First-principles data

r²SCAN run on Sr5Al4 (C2/m) finished: shear modulus = 14.5 GPa, Young's modulus = 36.7 GPa, Poisson ratio = 0.26, density = 2.88 g/cm³, hydrostatic bulk modulus = 23.4 GPa, universal anisotropy index = 2.3
r²SCAN run on Al5P2As2N (R3m) finished: hole mass (harmonic mean over directions) = 0.335 m_e
r²SCAN run on MoPdPt6 (P4/mmm) finished: nearest neighbours (Mo–Pt) = 2.74 Å, nearest neighbours (Pt–Pt) = 2.74 Å, nearest neighbours (Pd–Pt) = 2.78 Å
r²SCAN+U run on Li2VF6 (P42/mnm), at 300 K finished: lattice thermal conductivity (a) = 2.9 W/(m K), lattice thermal conductivity (b) = 2.9 W/(m K), lattice thermal conductivity (c) = 2.4 W/(m K)
HSE06 with spin-orbit coupling where it matters, over all directions run on Ba3Ga4O9 (P-1) finished: mean electron effective mass = 0.39 electron masses
HSE06 run on PdRh3Ni4As2P2 (Pmm2) finished: density of states within about 0.4 eV of the Fermi level = 0.272 states/eV per atom
r²SCAN run on KBPO4F (Cc) finished: net magnetic moment = 0.00 μB per atom
r²SCAN run on Y5In3 (P6_3/mcm) finished: reflectance (450 nm) = 40 %, reflectance (550 nm) = 50 %, reflectance (633 nm) = 58 %, reflectance (650 nm) = 57 %
r²SCAN run on Ni2Si (Pnma), dilute As solute (remark: it replaces Si; with a chemical potential of -1.27 eV for the replaced atom) finished: heat of solution from its element = 0.03 eV
r²SCAN+rVV10 run on RbCrSnS4 (Pm) finished: formation energy = -1.01 eV per atom
r²SCAN+rVV10 run on melt-quenched amorphous Ge30Se34Te36 (remark: a learned potential made the glass; its conductivities tend to be high) finished: Cahill-Pohl minimum thermal conductivity at 300 K = 0.25 W/(m K), Cahill-Pohl minimum thermal conductivity at high temperature = 0.26 W/(m K), longitudinal speed of sound = 2.22 km/s, transverse speed of sound = 1.23 km/s
r²SCAN run on BaPt4In6 (I-42m) finished: nearest neighbours (Pt–In) = 2.66 Å, nearest neighbours (Ba–Pt) = 3.39 Å
r²SCAN with HSE06 band edges run on YAB (YAl3(BO3)4), Mg on the Y site (MgY) (remark: further charges may be stable) finished: unpaired electrons (charge 0) = 1, unpaired electrons (charge -1) = 0.00
r²SCAN+rVV10 run on I4/m Ti5Te4(110) on F-43m BN(110) (remark: this method failed a lab check: work of separation) finished: work of separation = 0.68 J/m²
r²SCAN run on CaAu2ZnGa2 (P-3m1) finished: interband ε2 (3 eV) = 12, interband ε2 (5 eV) = 4.6
HSE06 run on NaBa2YTe4 (P2/m) finished: calculated least direct gap = 1.52 eV, calculated band gap with spin-orbit coupling = 1.22 eV, calculated least direct gap with spin-orbit coupling = 1.22 eV
r²SCAN+rVV10 run on Ba2Ag2Te3 (C2/m) finished: hole mass (along b) = 0.23 m_e, hole mass (along c) = 1.1 m_e, hole mass (normal to the bc plane) = 2.4 m_e
r²SCAN run on Ba2Sr5Ca2 (C2/m) finished: formation energy = 0.05 eV per atom
r²SCAN run on Sr2Ni (C2/m) finished: density = 3.44 g/cm³, energy above competing phases = 26 meV/atom, cohesive energy = 2.75 eV/atom, states at Fermi level = 0.63 per eV per atom
r²SCAN+U and HSE06 run on Cr2SiO4 (Fddd) finished: highest polar longitudinal frequency = 1022 cm-1
r²SCAN+rVV10 run on LiBaInBr4 (P21/m) finished: nearest neighbours (Li–Br) = 2.45 Å, nearest neighbours (Ba–Br) = 3.21 Å, nearest neighbours (In–Br) = 3.25 Å
HSE06 run on GaSb, Ga-vacancy pair (GaSb–VSb) (remark: Ga_Sb–v_Sb(-3) can rearrange into a lower defect; the host may rearrange around Ga_Sb–v_Sb(-3); Ga_Sb–v_Sb can rearrange into a lower defect; shallow levels aren't counted) finished: lowest stable charge = -3 e
r²SCAN+rVV10 run on R-3m CuAlO2(01-12) on P63/mmc BN(0001) finished: work of separation = 0.41 J/m², shortest distance across = 2.89 Å, interface dipole = 0.34 eV
r²SCAN run on Mn5Si (Cmmm) finished: mean Bader basin volume (Mn) = 12.6 Å³, mean Bader basin volume (Si) = 16.4 Å³